Calculations on Cu3Pt (Pmmm, No. 47) with MEAM (force field) yield a unit cell volume of 50.80 Å³ and a number of atoms in the cell of 4.

Calculations on Ga3Sc5 (P6_3/mcm, No. 193) with PBE+D3 yield a unit cell volume of 324.5 Å³ and a number of formula units Z of 2.

With r2SCAN+rVV10, we obtain for CsDySeS (R3m) a unit cell volume (hexagonal axes, Z = 3) of 360.8 Å³ and a volume per atom of 30.07 Å³.

With PBE, we obtain for Ga5PN2As2 (Cm, No. 8) a unit cell volume of 363.8 Å³ and a number of atoms in the cell of 20.

With r2SCAN, we obtain for Mn17Sc2C2 (C2/m, No. 12) a unit cell volume of 585.9 Å³ and a number of formula units Z of 2.

Calculations on AlRbSe2 (R-3m, No. 166) with r2SCAN yield a unit cell volume (hexagonal axes, Z = 3) of 301.9 Å³ and a volume per atom of 25.16 Å³.

Calculations on TaMoCN (Imm2) with r2SCAN yield a unit cell volume of 84.72 Å³ and a number of atoms in the cell of 8.

With PBEsol, we obtain for ZrRu2Zn (P4/mmm) a unit cell volume (4 atoms) of 59.72 Å³.